rVV10 predicts that SbN2S2 (space group C2/m) (remark: doubtful: the cell may not be fully relaxed) has a largest normal-mode wavenumber at the simulation cell's Brillouin-zone center of 2303 cm^-1. SevenNet-l3i5 (machine-learned potential) gives In4NSbAs2 (space group Pmm2) a largest normal-mode wavenumber at the simulation cell's Brillouin-zone center of 354.8 cm^-1 and an enthalpy of mixing ΔH_mix from the Pmm2 end members In4NSb3 and In4NAs3 of -2.037 meV per atom. SevenNet-0 (machine-learned potential) gives MoWN (space group Pmmn) a largest normal-mode wavenumber at the simulation cell's Brillouin-zone center of 527.7 cm^-1 and an enthalpy of mixing ΔH_mix from the Pmmn end members Mo2N and W2N of 8.075 meV per atom. PET-OMat-S (machine-learned potential) predicts that ordered Ta0.5Nb0.5WB (space group Pm) has a largest normal-mode wavenumber at the simulation cell's Brillouin-zone center of 713.7 cm^-1. rVV10 predicts that tetragonal bismuth(III) oxybromide has a largest normal-mode wavenumber at the simulation cell's Brillouin-zone center of 457.2 cm^-1. HSE06+D3(BJ) predicts that GaPGeS (space group P3m1) has a largest normal-mode wavenumber at the simulation cell's Brillouin-zone center of 394.7 cm^-1. PET-MAD-S 1.6 (machine-learned potential) predicts that RbK2Cu3Cl6 (space group C2/m) has a largest normal-mode wavenumber at the simulation cell's Brillouin-zone center of 421.2 cm^-1. r2SCAN predicts that LiZrPdGa (space group I-4m2) has a largest normal-mode wavenumber at the simulation cell's Brillouin-zone center of 405.2 cm^-1. HSE06 gives K2PbI4 (space group C2/m) a largest normal-mode wavenumber at the simulation cell's Brillouin-zone center of 109.1 cm^-1. r2SCAN predicts that Sn3Ge3SeSTe4 (space group Cm) (remark: doubtful: the cells may differ in a second way, such as a distortion that only some of them made, so their differences needn't come from the stated change) has a largest normal-mode wavenumber at the simulation cell's Brillouin-zone center of 215.0 cm^-1 and an enthalpy of mixing ΔH_mix from the Cm end members Sn3Ge3Se2Te4 and Sn3Ge3S2Te4 of 1.323 meV per atom. HISS gives nickel digermanide (space group Fm-3m) a largest normal-mode wavenumber at the simulation cell's Brillouin-zone center of 215.7 cm^-1, a Poisson's ratio νH in the Hill approximation of 0.362, a longitudinal wave speed cL in a polycrystal of 4.892 km s⁻¹, a polycrystalline shear wave velocity of 2.272 km s⁻¹ and an elastic Debye temperature θD of 309.1 K. r2SCAN+D3(BJ) predicts that RbNaLiH3 (space group Imm2) has a largest normal-mode wavenumber at the simulation cell's Brillouin-zone center of 1091 cm^-1. WC gives Sr2TiSnO6 (space group Fm-3m) a largest normal-mode wavenumber at the simulation cell's Brillouin-zone center of 825.9 cm^-1. MACE-MPA-0 (machine-learned potential) predicts that ZrScAu2 (space group P4mm) has a largest normal-mode wavenumber at the simulation cell's Brillouin-zone center of 195.6 cm^-1. HSE06 gives Ca6Se5 (space group C2/m) a largest normal-mode wavenumber at the simulation cell's Brillouin-zone center of 246.7 cm^-1. r2SCAN gives Zr3SeS2 (space group R32) a largest normal-mode wavenumber at the simulation cell's Brillouin-zone center of 317.3 cm^-1 and an enthalpy of mixing ΔH_mix from the P-6m2 end members ZrS and ZrSe of 19.93 meV per atom. PET-OMat-S+D3(BJ) (machine-learned potential) gives HfTiS6 (space group Pm) a largest normal-mode wavenumber at the simulation cell's Brillouin-zone center of 548.4 cm^-1 and an enthalpy of mixing ΔH_mix from the P21/m end members HfS3 and TiS3 of 14.31 meV per atom. PET-OMAD-S (machine-learned potential) predicts that silver(III) fluoride (space group R-3c) has a largest normal-mode wavenumber at the simulation cell's Brillouin-zone center of 542.0 cm^-1. r2SCAN predicts that ordered Cs0.5Rb0.5NaSe0.5Te0.5 (space group P4mm) has a largest normal-mode wavenumber at the simulation cell's Brillouin-zone center of 201.4 cm^-1 and an enthalpy of mixing ΔH_mix from the P4mm end members Rb2Na2SeTe and Cs2Na2SeTe of 0.944 meV per atom. EAM (force field) gives Pt5Cu (space group Amm2) a largest normal-mode wavenumber at the simulation cell's Brillouin-zone center of 191.8 cm^-1. PET-OMat-S (machine-learned potential) predicts that Na2GeBr3Cl (space group Amm2) has a largest normal-mode wavenumber at the simulation cell's Brillouin-zone center of 191.5 cm^-1.